At the DFT-r2SCAN level, Mg3Pt4In in I4/mmm shows a main component V_zz of the EFG tensor at In of -3.54 ×10²¹ V/m², an EFG asymmetry parameter η at the In site of 0.00, an unsigned quadrupole coupling constant (QCC) of In of 66.0 MHz and a frequency of the uppermost In NQR line of 11.0 MHz.
At the r2SCAN+U level, Cr7TiO12 in P1 shows a main component V_zz of the EFG tensor at Ti of 6.36 ×10²¹ V/m², an EFG asymmetry parameter η at the Ti site of 0.09, an unsigned quadrupole coupling constant (QCC) of Ti of 38.0 MHz and a frequency of the uppermost Ti NQR line of 8.13 MHz.
At the r2SCAN+rVV10 level, TlBiCdSe3 in P2_1/m shows a main component V_zz of the EFG tensor at Cd of 3.08 ×10²¹ V/m² and an EFG asymmetry parameter η at the Cd site of 0.24.
At the DFT-r2SCAN level, Ac3Ga6O14 in P321 shows a main component V_zz of the EFG tensor at Ac of 27.2 ×10²¹ V/m² and an EFG asymmetry parameter η at the Ac site of 0.49.